Computed values

- C10H26Cl2MgN6O8 [P-1, triclinic]: r2SCAN+rVV10 E above hull 100 meV per atom, cohesive energy 4.32 eV per atom, density ρ 1.57 g/cm³
- CsPmCdTe3 [Cmcm, orthorhombic]: r2SCAN+rVV10 (remark: 4f levels left out) E above hull 0.0 meV per atom, density ρ 5.63 g/cm³, E_form (SOC) -1.307 eV per atom
- ordered Hg0.75Cd0.25Cl2 [R-3m, rhombohedral]: r2SCAN+rVV10 E above hull 21 meV per atom, cohesive energy 2.14 eV per atom, density ρ 5.47 g/cm³, E_form (SOC) -0.960 eV per atom
- Ba(SH)2 [Pnma]: r2SCAN E above hull 14 meV per atom, cohesive energy 3.63 eV per atom, density ρ 2.87 g/cm³
- Zn2AlCr3Se8 [R-3m]: r2SCAN E above hull 6 meV per atom, cohesive energy 3.55 eV per atom, density ρ 5.35 g/cm³
- K5TiCl8 [Cmmm, orthorhombic]: r2SCAN+U+rVV10 E above hull 47 meV per atom, density ρ 1.89 g/cm³
- LiNbO3-type ZnGeO3 [R3c, rhombohedral]: r2SCAN E above hull 81 meV per atom, cohesive energy 4.47 eV per atom, density ρ 6.52 g/cm³
- Na2BaPbSb2 [Pmc21]: r2SCAN+rVV10 E above hull 29 meV per atom, cohesive energy 2.87 eV per atom, density ρ 5.34 g/cm³, E_form (SOC) -0.671 eV per atom
- NaTl2IrCl6 [Fm-3m, cubic]: r2SCAN+rVV10 E above hull 22 meV per atom, cohesive energy 3.35 eV per atom, density ρ 5.62 g/cm³, E_form (SOC) -1.189 eV per atom
- NaTl2YCl6 [R-3, rhombohedral]: r2SCAN+rVV10 E above hull 22 meV per atom, cohesive energy 3.82 eV per atom, density ρ 4.33 g/cm³, E_form (SOC) -1.979 eV per atom
- Sc2O3 [R-3, rhombohedral]: r2SCAN E above hull 97 meV per atom, cohesive energy 7.08 eV per atom, density ρ 3.72 g/cm³ [lab value: Sc2O3 (Ia-3): cohesive energy 7.07 eV per atom (heats of formation), density 3.864 g/cm³ (powder, given as specific gravity)]
- NaLiMoF6 [C2/c]: r2SCAN+U E above hull 14 meV per atom, density ρ 3.46 g/cm³